Simulation summary

compound, space group, functional, remark, result
Rb2MgHgF6, Fm-3m, HSE12, -, unit cell volume 634.2 Å³; number of formula units Z 4
orthorhombic SrAgCd, Imm2, r²SCAN, -, cell volume (Z = 4) 327.8 Å³; volume per atom 27.32 Å³
KLaHfBiO6, F-43m, GGA-PBEsol, -, unit cell volume (40 atoms) 592.0 Å³; volume per atom 14.80 Å³
W2Mo5CrN8, Pm, GGA-PBEsol, -, unit cell volume 154.8 Å³; number of formula units Z 1
rhombohedral LiMoS₂, R3̄m, PET-OMAD-S (machine-learned potential), -, "volume of the conventional unit cell (hexagonal axes, Z = 3) 177.3 Å³"
tetragonal Ca₃ZrTi₂O₉, P4/mmm, rigid-ion Morse (force field), -, conventional cell volume (15 atoms) 186.1 Å³; volume per atom 12.41 Å³
tetragonal Cu₂CdSiSe₄, I4̄2m, r²SCAN, -, cell volume V 358.2 Å³; number of atoms in the cell 16
AgAuZnSiS4, I-4, GGA-PBEsol, -, cell volume 322.8 Å³; number of formula units Z 2; volume per atom 20.17 Å³
NaBaLaWO6, F-43m, r²SCAN, -, unit-cell volume (Z = 4) 628.3 Å³; volume per atom 15.71 Å³
cubic barium titanate, Pm3̄m, SevenNet-l3i5 (machine-learned potential), -, cell volume (5 atoms) 65.68 Å³
orthorhombic NaTl₂MnCl₅, Cmc2₁, r²SCAN+U+rVV10, -, cell volume (36 atoms) 950.4 Å³; volume per atom 26.40 Å³
tetragonal CuAgHgSnS₄, I4̄, vdW-DF3-opt1, -, conventional cell volume 361.9 Å³; number of atoms in the cell 16
NiGa3O3, P63/m, r²SCAN, -, volume of the unit cell 178.6 Å³; number of atoms in the cell 14
monoclinic Cs₅PuO₆, C2/m, r²SCAN+U, -, unit-cell volume 564.7 Å³; number of formula units Z 2; volume per atom 23.53 Å³
Hf2O, P-3m1, r²SCAN, doubtful: two programs disagree under PBEsol, conventional cell volume (3 atoms) 45.46 Å³
LaRhPb3, I4mm, SevenNet-0 (machine-learned potential), doubtful: it relaxed to a cell whose proportions differ from the given one's by over 8%, cell volume V (Z = 2) 283.9 Å³
monoclinic KRhP₂O₇, P2₁/c, r²SCAN+rVV10, -, volume of the unit cell 565.4 Å³; number of formula units Z 4
monoclinic KAgCdS₂, P2/c, GGA-PBEsol, -, unit cell volume (10 atoms) 255.1 Å³
hexagonal MgV₆P₄, P6̄m2, r²SCAN, -, volume of the conventional unit cell 151.0 Å³; number of atoms in the cell 11; volume per atom 13.73 Å³
LiHf2N3, C2/m, GGA-PBEsol, doubtful: it relaxed to a cell whose proportions differ from the given one's by over 8%, unit cell volume 136.9 Å³; number of formula units Z 2
tetragonal Rb₃MnBr₇, P4/mbm, r²SCAN+U+rVV10, -, unit-cell volume (Z = 2) 734.1 Å³
trigonal WMoS₄, P3̄m1, GFN1-xTB (tight binding), doubtful: it relaxed to a cell whose proportions differ from the given one's by over 8%, unit cell volume 207.5 Å³; number of formula units Z 2
tetragonal HfZrNbN₃, I4mm, MACE-MPA-0 (machine-learned potential), -, cell volume 140.5 Å³; number of atoms in the cell 12
MnZn2, P4/mmm, GGA-PBEsol, not the ground state, conventional cell volume (Z = 1) 48.22 Å³
NiAgCu5, R3m, MACE-MPA-0 (machine-learned potential), -, "unit cell volume (hexagonal axes, Z = 3) 269.8 Å³"
hexagonal barium platinate, P6₃cm, r²SCAN, -, unit cell volume 464.7 Å³; number of formula units Z 6
rhombohedral Zn₃BeS₄, R3m, r²SCAN+rVV10, -, "unit cell volume (hexagonal axes, 24 atoms) 434.4 Å³; volume per atom 18.10 Å³"
trigonal Sn₂GeC, P3m1, GGA-PBE, -, volume of the unit cell (Z = 1) 92.43 Å³
monoclinic NaSr₂AcSe₄, P2/m, LDA, -, unit cell volume 230.6 Å³; number of atoms in the cell 8
Pb2HgSe2Cl2, C2/m, SevenNet-l3i5 (machine-learned potential), -, unit cell volume 485.2 Å³; number of formula units Z 2
tetragonal Bi₂NiO₆, P4₂/mnm, r²SCAN+U, -, volume of the unit cell (18 atoms) 227.0 Å³
hexagonal ScMo₂C₃, P6₃/mmc, r²SCAN, -, cell volume V 129.6 Å³; number of atoms in the cell 12